{"compound": "La₃Si₃Cl₂", "space_group": "#12", "method": "r2SCAN+rVV10", "Cl 3p PDOS per atom integrated over occupied states": 5.3, "centroid of the occupied Cl 3p PDOS (EF = 0) [eV]": -5.79}